{"compound": "Ga2InSb3", "space_group": "Imm2, No. 44", "method": "DFT-PBE", "unit cell volume [Å³]": 384.8, "number of atoms in the cell": 12}
{"compound": "MAX-phase GaNb2C", "method": "DFT-PBEsol", "volume of the conventional unit cell (Z = 2) [Å³]": 113.4}
{"compound": "SnMn2Ba2As4", "space_group": "P-4m2, No. 115", "method": "r²SCAN+rVV10", "unit cell volume [Å³]": 231.8, "number of formula units Z": 1}
{"compound": "SnBaBr6", "space_group": "C2/m, No. 12", "method": "r²SCAN+rVV10", "cell volume (16 atoms) [Å³]": 525.1, "volume per atom [Å³]": 32.82}
{"compound": "ZnMgO2", "space_group": "P3m1, No. 156", "method": "CHGNet 0.3.0 (machine-learned potential)", "unit cell volume [Å³]": 98.73, "number of atoms in the cell": 8, "volume per atom [Å³]": 12.34}
{"compound": "NiRhV6", "space_group": "Pm-3, No. 200", "method": "DFT-HSE06", "cell volume (Z = 1) [Å³]": 101.9, "volume per atom [Å³]": 12.73}
{"compound": "In4Cu2Au", "space_group": "P-1, No. 2", "method": "MACE-MPA-0 (machine-learned potential)", "conventional cell volume (Z = 1) [Å³]": 146.3, "volume per atom [Å³]": 20.89}
{"compound": "Al3Cr", "space_group": "I4/mmm, No. 139", "method": "mBEEF", "unit cell volume [Å³]": 117.1, "number of atoms in the cell": 8}
{"compound": "ZrZnLa2O6", "space_group": "P21/c, No. 14", "method": "r²SCAN+rVV10", "cell volume V (Z = 2) [Å³]": 265.0}
{"compound": "MoBaS4", "space_group": "I41/a, No. 88", "method": "DFT-PBEsol", "unit-cell volume [Å³]": 652.1, "number of atoms in the cell": 24}
{"compound": "GaMoO4", "space_group": "C2/m", "method": "r²SCAN+U+rVV10", "cell volume (Z = 4) [Å³]": 247.7}
{"compound": "PuNp3Rb4S8", "space_group": "R-3m, No. 166", "method": "r²SCAN+rVV10", "volume of the unit cell (hexagonal axes, Z = 3) [Å³]": 1373}
{"compound": "In2SnSe2Te2", "space_group": "Imm2, No. 44", "method": "DFT-r2SCAN", "conventional cell volume (14 atoms) [Å³]": 410.3}
{"compound": "CuBaH", "space_group": "P63/mmc, No. 194", "method": "DFT-r2SCAN", "conventional cell volume [Å³]": 270.0, "number of formula units Z": 4}
{"compound": "LiHS", "space_group": "Ama2, No. 40", "method": "DFT (LDA)", "unit cell volume (12 atoms) [Å³]": 171.5}
{"compound": "Ga2MoNb5", "space_group": "P-4m2, No. 115", "method": "DFT-r2SCAN", "unit cell volume [Å³]": 134.5, "number of atoms in the cell": 8, "volume per atom [Å³]": 16.81}